Calculated properties

Crystal, Space group, System, Method, Remark, Result
ammonium tetrafluorogallate, No. 140, holes in the valence band, HSE06 with spin–orbit coupling, -, Seebeck coefficient S at T = 600 K and doping concentration 1e+18 cm⁻³ 779 μV K⁻¹; Seebeck coefficient S at T = 600 K and doping concentration 1e+19 cm⁻³ 581 μV K⁻¹
La3YO6, Ia-3, electrons, HSE06 with spin–orbit coupling, -, Seebeck coefficient S at T = 600 K and doping concentration 1e+18 cm⁻³ -520 μV K⁻¹; Seebeck coefficient S at T = 600 K and doping concentration 1e+19 cm⁻³ -324 μV K⁻¹; Seebeck coefficient S at T = 600 K and doping concentration 1e+20 cm⁻³ -145 μV K⁻¹; Seebeck coefficient S at T = 600 K and doping concentration 1e+21 cm⁻³ -33 μV K⁻¹
low-temperature germanium(IV) sulfide, No. 43, conduction electrons, HSE06 with spin–orbit coupling, -, Seebeck coefficient S at T = 600 K and doping concentration 1e+18 cm⁻³ -698 μV K⁻¹; Seebeck coefficient S at T = 600 K and doping concentration 1e+19 cm⁻³ -499 μV K⁻¹; Seebeck coefficient S at T = 600 K and doping concentration 1e+20 cm⁻³ -302 μV K⁻¹; Seebeck coefficient S at T = 600 K and doping concentration 1e+21 cm⁻³ -123 μV K⁻¹
La4N2Te2S, C2/m, electrons, HSE06 with spin–orbit coupling, -, Seebeck coefficient S at T = 600 K and doping concentration 1e+18 cm⁻³ -609 μV K⁻¹; Seebeck coefficient S at T = 600 K and doping concentration 1e+19 cm⁻³ -411 μV K⁻¹; Seebeck coefficient S at T = 600 K and doping concentration 1e+20 cm⁻³ -215 μV K⁻¹; Seebeck coefficient S at T = 600 K and doping concentration 1e+21 cm⁻³ -52 μV K⁻¹
potassium hexafluoropalladate(IV), No. 164, conduction electrons, r2SCAN with spin–orbit coupling, -, Seebeck coefficient S at T = 600 K and doping concentration 1e+18 cm⁻³ -832 μV K⁻¹; Seebeck coefficient S at T = 600 K and doping concentration 1e+19 cm⁻³ -633 μV K⁻¹; Seebeck coefficient S at T = 600 K and doping concentration 1e+20 cm⁻³ -434 μV K⁻¹; Seebeck coefficient S at T = 600 K and doping concentration 1e+21 cm⁻³ -234 μV K⁻¹
Ba2ZrTaS6, P21/c, holes, HSE06 with spin–orbit coupling, -, Seebeck coefficient S at T = 600 K and doping concentration 1e+18 cm⁻³ -18 μV K⁻¹; Seebeck coefficient S at T = 600 K and doping concentration 1e+19 cm⁻³ -18 μV K⁻¹; Seebeck coefficient S at T = 600 K and doping concentration 1e+20 cm⁻³ -19 μV K⁻¹; Seebeck coefficient S at T = 600 K and doping concentration 1e+21 cm⁻³ -23 μV K⁻¹
BaAgAuSe2, Cmme, electrons, r2SCAN with spin–orbit coupling, "The undoped crystal's own electrons and holes change the coefficient by 10 μV/K or more up to 10¹⁸ per cm³ at 900 K, and the second set's often at heavier doping and lower temperature too. Those values hang on the gap, and on giving electrons and holes the same relaxation time. r2SCAN usually makes a gap too narrow. HSE06 gives these bands a gap of 1.26 eV", Seebeck coefficient S at T = 600 K and doping concentration 1e+18 cm⁻³ -606 μV K⁻¹; Seebeck coefficient S at T = 600 K and doping concentration 1e+19 cm⁻³ -409 μV K⁻¹; Seebeck coefficient S at T = 600 K and doping concentration 1e+20 cm⁻³ -224 μV K⁻¹; Seebeck coefficient S at T = 600 K and doping concentration 1e+21 cm⁻³ -87 μV K⁻¹
YCuSnSe2S, No. 63, conduction electrons, r2SCAN with spin–orbit coupling, -, Seebeck coefficient S at T = 600 K and doping concentration 1e+18 cm⁻³ -690 μV K⁻¹; Seebeck coefficient S at T = 600 K and doping concentration 1e+19 cm⁻³ -492 μV K⁻¹; Seebeck coefficient S at T = 600 K and doping concentration 1e+20 cm⁻³ -298 μV K⁻¹; Seebeck coefficient S at T = 600 K and doping concentration 1e+21 cm⁻³ -123 μV K⁻¹
Sc2(SeO3)2(SeO4), P21/c, electrons, HSE06, -, Seebeck coefficient S at T = 600 K and doping concentration 1e+18 cm⁻³ -754 μV K⁻¹; Seebeck coefficient S at T = 600 K and doping concentration 1e+19 cm⁻³ -556 μV K⁻¹; Seebeck coefficient S at T = 600 K and doping concentration 1e+20 cm⁻³ -357 μV K⁻¹; Seebeck coefficient S at T = 600 K and doping concentration 1e+21 cm⁻³ -157 μV K⁻¹
strontium hydroxide, No. 62, conduction electrons, HSE06 with spin–orbit coupling, -, Seebeck coefficient S at T = 600 K and doping concentration 1e+18 cm⁻³ -485 μV K⁻¹; Seebeck coefficient S at T = 600 K and doping concentration 1e+19 cm⁻³ -290 μV K⁻¹; Seebeck coefficient S at T = 600 K and doping concentration 1e+20 cm⁻³ -118 μV K⁻¹
LiSrAl3N4, P-1, electrons, r2SCAN with spin–orbit coupling, -, Seebeck coefficient S at T = 600 K and doping concentration 1e+18 cm⁻³ -606 μV K⁻¹; Seebeck coefficient S at T = 600 K and doping concentration 1e+19 cm⁻³ -411 μV K⁻¹; Seebeck coefficient S at T = 600 K and doping concentration 1e+20 cm⁻³ -237 μV K⁻¹; Seebeck coefficient S at T = 600 K and doping concentration 1e+21 cm⁻³ -90 μV K⁻¹
CaNb2O6, Pbcn, electrons, HSE06 with spin–orbit coupling, "The electrons are so heavy that they may hop rather than move in bands, which the calculation assumes", Seebeck coefficient S at T = 600 K and doping concentration 1e+18 cm⁻³ -843 μV K⁻¹; Seebeck coefficient S at T = 600 K and doping concentration 1e+19 cm⁻³ -645 μV K⁻¹; Seebeck coefficient S at T = 600 K and doping concentration 1e+20 cm⁻³ -446 μV K⁻¹; Seebeck coefficient S at T = 600 K and doping concentration 1e+21 cm⁻³ -246 μV K⁻¹
Mg4TiN4, No. 2, conduction electrons, r2SCAN with spin–orbit coupling, -, Seebeck coefficient S at T = 600 K and doping concentration 1e+18 cm⁻³ -500 μV K⁻¹; Seebeck coefficient S at T = 600 K and doping concentration 1e+19 cm⁻³ -304 μV K⁻¹; Seebeck coefficient S at T = 600 K and doping concentration 1e+20 cm⁻³ -130 μV K⁻¹
CaSn2F6, P-1, electrons, r2SCAN with spin–orbit coupling, -, Seebeck coefficient S at T = 600 K and doping concentration 1e+18 cm⁻³ -652 μV K⁻¹; Seebeck coefficient S at T = 600 K and doping concentration 1e+19 cm⁻³ -454 μV K⁻¹; Seebeck coefficient S at T = 600 K and doping concentration 1e+20 cm⁻³ -262 μV K⁻¹; Seebeck coefficient S at T = 600 K and doping concentration 1e+21 cm⁻³ -110 μV K⁻¹
Sr3AgSbO6, No. 167, holes in the valence band, r2SCAN with spin–orbit coupling, "The holes are so heavy that they may hop rather than move in bands, which the calculation assumes", Seebeck coefficient S at T = 600 K and doping concentration 1e+18 cm⁻³ 799 μV K⁻¹; Seebeck coefficient S at T = 600 K and doping concentration 1e+19 cm⁻³ 600 μV K⁻¹; Seebeck coefficient S at T = 600 K and doping concentration 1e+20 cm⁻³ 402 μV K⁻¹; Seebeck coefficient S at T = 600 K and doping concentration 1e+21 cm⁻³ 203 μV K⁻¹
AsS2, No. 4, conduction electrons, HSE06 with spin–orbit coupling, -, Seebeck coefficient S at T = 600 K and doping concentration 1e+18 cm⁻³ -597 μV K⁻¹; Seebeck coefficient S at T = 600 K and doping concentration 1e+19 cm⁻³ -400 μV K⁻¹; Seebeck coefficient S at T = 600 K and doping concentration 1e+20 cm⁻³ -216 μV K⁻¹; Seebeck coefficient S at T = 600 K and doping concentration 1e+21 cm⁻³ -73 μV K⁻¹